Formula & Functional & Conduction offset (film less substrate) [eV] \\
\hline
Fmmm Rb2P3(111) on R3m GeTe(11-20) & r2SCAN+rVV10 with HSE06 band edges & 0.57 \\